HISS run on monoclinic boron carbide [Cm, monoclinic], single point on the r2SCAN geometry finished: computed Eg^dir = 4.48 eV; vs observed: B4C (rhombohedral, R-3m): band gap = 2.1 eV (298 K, listed as direct)